DFT results

At the DFT-r2SCAN level, Cu₂TiSn (space group P6₃/mmc) shows a Fermi-level DOS projected onto Cu 3d orbitals (per eV per Cu atom) of 0.054, a Fermi-level DOS projected onto Ti 3d orbitals (per eV per Ti atom) of 0.94, a Fermi-level DOS projected onto Sn 5s orbitals (per eV per Sn atom) of 0.015 and a Fermi-level DOS projected onto Sn 5p orbitals (per eV per Sn atom) of 0.067.
At the rev-vdW-DF2 level, Ti6BSb2 (space group P-62m) shows a volume per atom of 16.5 A^3/atom.
According to DFT-r2SCAN, disodium ditungstate (Na₂W₂O₇) (space group Cmc2₁) has a hole effective mass along the a axis of 1.1 m0 and a hole effective mass along the c axis of 21 m0.
At the DFT-r2SCAN level, VNiP (space group P-62m) shows a bulk modulus B of 179 GPa.